Mg2Ga2Se2S3 [P-3m1]
functional: Meep, on r2SCAN with the gap of HSE06
metalens zone efficiency at 532 nm: 60 %